Calculated properties

## Ge₂LaO₇Sc in C2
HSE06 hybrid DFT results
calculated band-gap energy: 5.8 eV